Ge<sub>3</sub>Te<sub>2</sub>Se [No. 12]; r2SCAN + SOC (remark: The undoped crystal's own electrons and holes change the coefficient by 10 μV/K or more up to 10¹⁸ per cm³ at 300 K, up to 10¹⁹ at 600 K and up to 10²⁰ at 900 K, and the second set's often at heavier doping and lower temperature too. Those values hang on the gap, and on giving electrons and holes the same relaxation time. r2SCAN usually makes a gap too narrow. HSE06 gives these bands a gap of 0.31 eV); intrinsic thermopower at 300 K 116 μV K⁻¹; intrinsic thermopower at 600 K 70 μV K⁻¹; intrinsic thermopower at 900 K 54 μV K⁻¹
zirconium nitride (100) contact to germanium monosulfide (100); r2SCAN+rVV10 with HSE06 band edges (remark: this method failed a lab check: a barrier's change between two metals on one substrate); barrier height Φ<sub>Bn</sub> 0.35 eV; barrier height Φ<sub>Bp</sub> 1.33 eV
Ti<sub>2</sub>VRh<sub>5</sub> [No. 55]; DFT (r2SCAN); ΔH<sub>f</sub> -0.71 eV/atom
W<sub>8</sub>Hg [No. 139]; HSE12s; calculated bandgap energy 0.00 eV